First-principles data

* cubic NiTaGe [F-43m, #216]: r²SCAN conventional cell volume 185.5 Å³, number of atoms in the cell 12, volume per atom 15.46 Å³
* cubic Au2ScMg [Fm-3m, #225]: HSE conventional cell volume 296.3 Å³, number of formula units Z 4